At the MACE-MPA-0 (machine-learned potential) level, ZnGeHfSnO6 in R3 shows a unit cell volume (hexagonal axes, Z = 3) of 380.3 Å³.

According to r2SCAN, HfMn2N in P4/nmm has a unit cell volume (Z = 2) of 103.2 Å³.

According to EAM (force field), Ta3WAl12 in Immm has a unit cell volume of 538.8 Å³, a number of atoms in the cell of 32 and a volume per atom of 16.84 Å³.

According to LDA, GeS2-II has a unit cell volume (12 atoms) of 263.9 Å³.